crystal  space group  theory  result
Sr$_{6}$CoRu$_{2}$O$_{12}$  C2/m  r2SCAN+U  isochoric heat capacity (50 K) 86 J/(mol K); isochoric heat capacity (100 K) 216 J/(mol K); isochoric heat capacity (200 K) 365 J/(mol K); isochoric heat capacity (298 K) 433 J/(mol K); isochoric heat capacity (600 K) 496 J/(mol K); isochoric heat capacity (1000 K) 512 J/(mol K)
CrAu14Al  Amm2  DFT-r2SCAN  energy above hull 29 meV/atom; cohesive energy 3.50 eV/atom; states at Fermi level 0.30 per eV per atom; unenhanced Sommerfeld coefficient 11.2 mJ/(mol K²); density 16.95 g/cm³; formation energy with spin-orbit coupling -0.066 eV/atom
CaAu  Cmcm  DFT-r2SCAN  isochoric heat capacity (50 K) 25.0 J/(mol K); isochoric heat capacity (100 K) 39.8 J/(mol K); isochoric heat capacity (200 K) 46.8 J/(mol K); isochoric heat capacity (298 K) 48.4 J/(mol K); isochoric heat capacity (600 K) 49.6 J/(mol K); isochoric heat capacity (1000 K) 49.8 J/(mol K)
NiMnSnTe$_{3}$  Cmcm  r2SCAN+rVV10  energy above hull 93 meV/atom; cohesive energy 3.50 eV/atom; states at Fermi level 0.35 per eV per atom; unenhanced Sommerfeld coefficient 4.92 mJ/(mol K²); density 6.94 g/cm³; formation energy with spin-orbit coupling -0.274 eV/atom